DFT results

When Ca<sub>2</sub>Pd<sub>2</sub>Ge in Fdd2, No. 43 is calculated with r²SCAN with spin–orbit coupling (remark: The undoped crystal's own electrons and holes change the coefficient by 10 μV/K or more up to 10²⁰ per cm³ at 300 K, up to 10²¹ at 600 K and up to 10²¹ at 900 K, and the second set's often at heavier doping and lower temperature too. Those values, of which some even have their sign reversed, hang on the overlap, and on giving electrons and holes the same relaxation time. HSE06 gives these bands no gap), the undoped electrical conductivity over relaxation time along the a axis at 300 K is 73 ×10¹⁸ per Ω m s, the undoped electrical conductivity over relaxation time along the a axis at 600 K is 80 ×10¹⁸ per Ω m s, the undoped electrical conductivity over relaxation time along the a axis at 900 K is 89 ×10¹⁸ per Ω m s, the intrinsic b-axis conductivity per unit relaxation time (σ<sub>b</sub>/τ) at T = 300 K is 110 ×10¹⁸ per Ω m s, the intrinsic b-axis conductivity per unit relaxation time (σ<sub>b</sub>/τ) at T = 600 K is 120 ×10¹⁸ per Ω m s and the intrinsic b-axis conductivity per unit relaxation time (σ<sub>b</sub>/τ) at T = 900 K is 130 ×10¹⁸ per Ω m s.

We ran HSE06 with spin–orbit coupling on AgZn<sub>2</sub>GaO<sub>4</sub> in I-42m, No. 121 and found that its intrinsic σ/τ at 900 K is 0.00074 ×10¹⁸ per Ω m s.

When HgCdTe2 in Pmn21 is calculated with HSE06 with spin–orbit coupling, the undoped electrical conductivity over relaxation time along the a axis at 300 K is 0.00014 ×10¹⁸ per Ω m s, the undoped electrical conductivity over relaxation time along the a axis at 600 K is 0.033 ×10¹⁸ per Ω m s, the undoped electrical conductivity over relaxation time along the a axis at 900 K is 0.25 ×10¹⁸ per Ω m s, the intrinsic b-axis conductivity per unit relaxation time (σ<sub>b</sub>/τ) at T = 300 K is 0.00012 ×10¹⁸ per Ω m s, the intrinsic b-axis conductivity per unit relaxation time (σ<sub>b</sub>/τ) at T = 600 K is 0.029 ×10¹⁸ per Ω m s and the intrinsic b-axis conductivity per unit relaxation time (σ<sub>b</sub>/τ) at T = 900 K is 0.22 ×10¹⁸ per Ω m s.

When cadmium indium selenide (CdIn<sub>2</sub>Se<sub>4</sub>) in I-42m, No. 121 is calculated with r²SCAN with spin–orbit coupling, the undoped electrical conductivity over relaxation time along the a axis at 600 K is 5.7e-05 ×10¹⁸ per Ω m s, the undoped electrical conductivity over relaxation time along the a axis at 900 K is 0.0047 ×10¹⁸ per Ω m s, the undoped conductivity σ along lattice vector c divided by scattering time τ at 600 K is 4.9e-05 ×10¹⁸ per Ω m s and the undoped conductivity σ along lattice vector c divided by scattering time τ at 900 K is 0.0040 ×10¹⁸ per Ω m s.

When skutterudite cobalt triantimonide is calculated with r²SCAN with spin–orbit coupling (remark: The undoped crystal's own electrons and holes change the coefficient by 10 μV/K or more up to 10¹⁸ per cm³ at 600 K and up to 10¹⁹ at 900 K, and the second set's often at heavier doping and lower temperature too. Those values hang on the gap, and on giving electrons and holes the same relaxation time. HSE06 gives these bands a gap of 0.65 eV), the intrinsic σ/τ at 300 K is 0.00058 ×10¹⁸ per Ω m s, the intrinsic σ/τ at 600 K is 0.11 ×10¹⁸ per Ω m s and the intrinsic σ/τ at 900 K is 0.69 ×10¹⁸ per Ω m s.

We ran r²SCAN with spin–orbit coupling on SmIrSi<sub>3</sub> in I4mm, No. 107 (remark: The undoped crystal's own electrons and holes change the coefficient by 10 μV/K or more up to 10²¹ per cm³ at 300 K, up to 10²¹ at 600 K and up to 10²¹ at 900 K, and the second set's often at heavier doping and lower temperature too. Those values hang on the overlap, and on giving electrons and holes the same relaxation time. In the DFT code and without spin-orbit coupling, HSE06 gives these bands no gap) and found that its intrinsic σ/τ at 300 K is 330 ×10¹⁸ per Ω m s, its intrinsic σ/τ at 600 K is 330 ×10¹⁸ per Ω m s and its intrinsic σ/τ at 900 K is 330 ×10¹⁸ per Ω m s.

When CdZnSe<sub>2</sub> in R3m, No. 160 is calculated with HSE06 with spin–orbit coupling, the intrinsic σ/τ at 900 K is 0.00021 ×10¹⁸ per Ω m s.

When BaSrMgBi<sub>2</sub> in Cmc2<sub>1</sub>, No. 36 is calculated with HSE06 with spin–orbit coupling, the undoped conductivity σ along lattice vector c divided by scattering time τ at 300 K is 0.0024 ×10¹⁸ per Ω m s, the undoped conductivity σ along lattice vector c divided by scattering time τ at 600 K is 0.12 ×10¹⁸ per Ω m s and the undoped conductivity σ along lattice vector c divided by scattering time τ at 900 K is 0.55 ×10¹⁸ per Ω m s.

When Cd<sub>2</sub>OSe in I-42d, No. 122 is calculated with HSE06 with spin–orbit coupling, the undoped electrical conductivity over relaxation time along the a axis at 600 K is 0.0023 ×10¹⁸ per Ω m s, the undoped electrical conductivity over relaxation time along the a axis at 900 K is 0.062 ×10¹⁸ per Ω m s, the undoped conductivity σ along lattice vector c divided by scattering time τ at 600 K is 0.0030 ×10¹⁸ per Ω m s and the undoped conductivity σ along lattice vector c divided by scattering time τ at 900 K is 0.076 ×10¹⁸ per Ω m s.